According to r2SCAN meta-GGA, Fr3GaF6 (space group Fm-3m) has a mean Bader basin volume (Fr) of 38.9 Å³, a mean Bader basin volume (Ga) of 6.5 Å³ and a mean Bader basin volume (F) of 15.9 Å³.
At the r2SCAN+rVV10 level, MgBi2 (space group C2/m) shows a colour CIELAB (L*) of 82, a colour CIELAB (a*) of 0.00, a colour CIELAB (b*) of 2 and a colour CIELAB (C*) of 2.
At the r2SCAN+rVV10 with HSE06 band edges level, tetragonal CuAlS2(101) with a tetragonal Zr3GeO8(103) overlayer shows a valence offset (film less substrate) of -2.82 eV and a conduction offset (film less substrate) of -0.239 eV.
At the r2SCAN+rVV10 level, K2PdBr4 (space group P4/mmm) shows a mean Bader basin volume (K) of 21.1 Å³, a mean Bader basin volume (Pd) of 22.9 Å³ and a mean Bader basin volume (Br) of 37.3 Å³.
At the r2SCAN+rVV10 level, K2VAs2 (space group Ibam) (600 K) shows a lattice thermal conductivity (a) of 0.62 W/(m K), a lattice thermal conductivity (b) of 0.53 W/(m K) and a lattice thermal conductivity (c) of 2.1 W/(m K).
At the a learned potential level, Si29.7Sc7.9O45N17.5 glass shows a density of 2.769 g/cm³, a number density of 77.468 atoms/nm³ and a mean coordination of the cations of 4.298.
According to r2SCAN meta-GGA, La3FeGa3Ge2 (space group P-62m) has a states at the Fermi level per eV per atom of its element (La 5d) of 0.37, a states at the Fermi level per eV per atom of its element (La 4f) of 0.031, a states at the Fermi level per eV per atom of its element (Fe 3d) of 0.39, a states at the Fermi level per eV per atom of its element (Ga 4s) of 0.013, a states at the Fermi level per eV per atom of its element (Ga 4p) of 0.077 and a states at the Fermi level per eV per atom of its element (Ge 4s) of 0.005.
At the HSE06 hybrid DFT level, LuSi (space group Cmcm) shows a formation energy of -0.83 eV per atom.
According to a dielectric-dependent hybrid + SOC, the BaHf0.75Ti0.25O3/CaZrO3 heterojunction, coherently strained to (001)-oriented PrScO3 (remark: this method failed a lab check: barrier for electrons) has an electron barrier from the first layer into the second of 1.41 eV.
At the HSE06 + SOC level, electrons in the conduction band of Sn3SeS2 (space group P-3m1) shows a Seebeck coefficient at 300 K (doping 1e+18 per cm³) of -210 μV/K, a Seebeck coefficient at 300 K (doping 1e+19 per cm³) of -244 μV/K, a Seebeck coefficient at 300 K (doping 1e+20 per cm³) of -81 μV/K and a Seebeck coefficient at 300 K (doping 1e+21 per cm³) of -25 μV/K.
At the DFT-LDA level, Fe9AlGa2 (space group Immm) shows a net magnetic moment of 1.40 μB per atom.
At the r2SCAN+rVV10 level, HgInSI (space group P3m1) shows a hole mass (in the ab plane) of 2.5 m_e and a hole mass (along c) of 0.28 m_e.
According to HSE06 + SOC, electrons in the conduction band of La3Y13O24 (space group C2) has a Seebeck coefficient at 900 K (doping 1e+18 per cm³) of -564 μV/K, a Seebeck coefficient at 900 K (doping 1e+19 per cm³) of -366 μV/K, a Seebeck coefficient at 900 K (doping 1e+20 per cm³) of -179 μV/K and a Seebeck coefficient at 900 K (doping 1e+21 per cm³) of -21 μV/K.
At the r2SCAN+U+rVV10 level, Cs2Ag2MnBr6 (space group R-3m) shows an electron mass (in the ab plane) of 0.24 m_e and an electron mass (along c) of 0.44 m_e.
At the r2SCAN+rVV10 level, Y6FeTe2 (space group P-62m) shows a states at the Fermi level of 0.85 per eV per atom.
According to r2SCAN with HSE06 band edges, the point defect Be_Al in w-AlN (remark: further charges may be stable) has a transition level above valence band (0/-1) of 1.28 eV and a transition level below conduction band (0/-1) of 4.32 eV.